| crystal | symmetry | method | result |
|---|---|---|---|
| Cu$_{2}$RuO$_{4}$ | P$\bar{1}$ | r2SCAN | cell volume V (77 atoms) 786.2 Å³; volume per atom 10.21 Å³ |
| LiCl | P6$_{3}$mc | PBEsol | conventional cell volume (Z = 2) 80.56 Å³ |
| Ba2LuPdO6 | Fm-3m | r2SCAN | unit-cell volume 566.8 Å³; number of atoms in the cell 40; volume per atom 14.17 Å³ |
| ordered Cd$_{0.75}$Mg$_{0.25}$S$_{0.375}$Se$_{0.625}$ | R3m | PET-OMAD-S (machine-learned potential) | volume of the conventional unit cell (hexagonal axes, 48 atoms) 999.3 Å³; volume per atom 20.82 Å³ |
| Au$_{2}$ZnSiS$_{4}$ | Pmn2$_{1}$ | PBEsol | conventional cell volume (Z = 2) 321.4 Å³ |
| CaOsSiO5 | C2/c | r2SCAN | volume of the unit cell 376.0 Å³; number of formula units Z 4 |
| Zr$_{2}$FeSi$_{2}$ | C2/m | r2SCAN+rVV10 | cell volume (20 atoms) 317.9 Å³; volume per atom 15.89 Å³ |
| Mn$_{5}$Nb$_{2}$O$_{12}$ | R$\bar{3}$ | PBE+U | unit cell volume (hexagonal axes, 57 atoms) 660.6 Å³ |
| LaFe$_{2}$Ga | P6$_{3}$/mmc | HSE06 | unit cell volume (Z = 2) 165.6 Å³ |
| BaBe$_{13}$ | Fm$\bar{3}$c | PBEsol | unit-cell volume (112 atoms) 1169 Å³; volume per atom 10.44 Å³ |
| Ti$_{3}$Pt$_{3}$Ge$_{2}$Si | Imm2 | MACE-MPA-0 (machine-learned potential) | cell volume V 318.4 Å³; number of formula units Z 2 |
| LiInS$_{2}$ | P3m1 | PBEsol | unit cell volume (Z = 1) 80.53 Å³ |
| LaZnSbN | R3m | BLYP | unit cell volume (hexagonal axes, Z = 3) 297.6 Å³ |
| Co$_{5}$Ni$_{6}$Al | Pmmm | r2SCAN | cell volume (Z = 1) 129.2 Å³ |
| La$_{2}$ZnO$_{4}$ | Cmce | HSEsol | volume of the unit cell (Z = 4) 380.8 Å³ |
| C8H10N2O3 | Cc | r2SCAN+rVV10 | unit cell volume 835.4 Å³; number of formula units Z 4; volume per atom 9.080 Å³ |
| ordered BaZr$_{0.5}$Ti$_{0.5}$O$_{3}$ | Fm$\bar{3}$m | SevenNet-l3i5 (machine-learned potential) | unit cell volume 568.0 Å³; number of atoms in the cell 40 |
| Ti$_{3}$Sb | Pm$\bar{3}$m | r2SCAN | unit-cell volume 71.60 Å³; number of formula units Z 1 |
| β-CdP$_{2}$ | - | HSE06 | cell volume 562.5 Å³; number of atoms in the cell 24 |
| Sc$_{2}$GeC | P6$_{3}$/mmc | r2SCAN | unit cell volume (8 atoms) 133.3 Å³ |
| Sn2Si3Ge3 | Pm | HISS+SOC | cell volume (8 atoms) 193.2 Å³; volume per atom 24.15 Å³ |
| antiperovskite Sc$_{3}$InC | - | revTPSS | volume of the conventional unit cell (Z = 1) 93.08 Å³ |
| SnSi$_{2}$ | P6/mmm | PBEsol | volume of the unit cell 58.50 Å³; number of formula units Z 1; volume per atom 19.50 Å³ |
| Cd$_{2}$MnI$_{6}$ | Pm | r2SCAN+U | volume of the conventional unit cell 678.8 Å³; number of atoms in the cell 18 |
| Ba4Si3GeO12 | P1 | HSE06 | unit cell volume 328.8 Å³; number of formula units Z 1 |
| Se$_{2}$S$_{7}$ | P1 | PET-OMAD-S+D3(BJ) (machine-learned potential) | cell volume (9 atoms) 186.9 Å³; volume per atom 20.77 Å³ |
| MgAg$_{2}$GeSe$_{4}$ | I$\bar{4}$ | r2SCAN+D3(BJ)-ATM | unit cell volume 407.7 Å³; number of atoms in the cell 16 |
| Na$_{3}$Sn$_{2}$ClF$_{6}$ | R$\bar{3}$c | r2SCAN+D4 | volume of the conventional unit cell (hexagonal axes) 1200 Å³; number of atoms in the cell 72 |
| Mn$_{3}$Pd$_{2}$PtNi$_{6}$ | C2/m | r2SCAN | volume of the unit cell 300.1 Å³; number of atoms in the cell 24 |
| SrCd2P2 | P-3m1 | r2SCAN | volume of the conventional unit cell 120.3 Å³; number of atoms in the cell 5 |
| Rh$_{4}$PtCu$_{4}$Zn$_{7}$Ge$_{2}$ | P4/mmm | r2SCAN | cell volume 237.1 Å³; number of atoms in the cell 18; volume per atom 13.17 Å³ |
| MnCo2Ni | P4/mmm | MACE-MPA-0 (machine-learned potential) | unit cell volume 45.47 Å³; number of formula units Z 1 |